{"formula": "Mg2SnGeN4", "sg": "Pc", "xc": "PBEsol", "volume of the unit cell [Å³]": 205.2, "number of formula units Z": 2}